Within PBEsol, with HSE06's band energies, sphalerite ZnSe is found to have a momentum relaxation time τ$_{m}$ for holes of 31 fs, a mobility of holes along the most favourable axis, computed using full matrix elements of 81 cm2/V·s, a magnitude of the thermoelectric power α for hole doping of 10¹⁸ cm⁻³ within that model of 450 μV/K, a valence-band DOS mass m*$_{DOS}$ based on HSE06 band energies of 0.99 m_0, a μ(m*$_{DOS}$/m$_{0}$)^(3/2) for electrons of 37 cm2/V·s and a μ(m*$_{DOS}$/m$_{0}$)^(3/2) for holes of 81 cm2/V·s.

Within r2SCAN+rVV10 with HSE06 band edges, fcc Ag (110) on cubic CsAu (110) (remark: this method failed a lab check: a barrier's change between two metals on one substrate) is found to have an electron Schottky barrier of 0.225 eV and a hole Schottky barrier of 0.845 eV.

Cu1 Ga2 La1 Pd1 (I-4m2) was studied in r2SCAN meta-GGA, where its absorptive part of the interband relative permittivity at 3 eV equals 7.1 and its absorptive part of the interband relative permittivity at 5 eV equals 8.5.

Within r2SCAN+rVV10, Ir (111)/OsB$_{2}$ (110) is found to have a separation work of 4.33 J/m2, a metal–substrate work of adhesion W$_{a}$ (not exceeding 2σ_metal) of 4.33 J/m2, a wetting angle of 61 degrees and an interlayer distance at the interface of 1.80 angstrom.

Al1 O5 Sr2 V1 (Ima2) (absolute temperature 300 K) was studied in r2SCAN+U, where its median mean free path (MFP) of heat-conducting phonons equals 48 nm, its median group velocity of heat-carrying phonons equals 3.5 km/s and its median lifetime of heat-carrying phonons equals 12 ps.

Al1 Pt1 Sc1 (P-62m) was studied in r2SCAN meta-GGA, where its E$_{f}$ equals -1.2 eV per atom.

Ga3AlP4 (I-42m) was studied in r2SCAN shifted to the HSE06 gap, where its long-wavelength index of refraction equals 2.91, its optical dielectric constant equals 8.49, its n at 589 nm equals 3.16, its zero-frequency electronic birefringence Δn(0) equals 0.000, its birefringence Δn at 589 nm equals 0.001 and its direct absorption edge (α = 1 μm⁻¹) equals 3.20 eV.

Within r2SCAN with HSE06 band edges, the Ge (111)/Pt$_{2}$Si interface is found to have an electron Schottky barrier of 0.828 eV and a hole Schottky barrier of -0.176 eV.